revPBE run on Hg1 Pd3 (space group Pm-3m) finished: unit cell volume = 68.15 Å³, number of atoms in the cell = 4, volume per atom = 17.04 Å³
r2SCAN+rVV10 run on Ta7 Ti1 (space group P4/mmm) finished: unit cell volume = 142.0 Å³, number of formula units Z = 1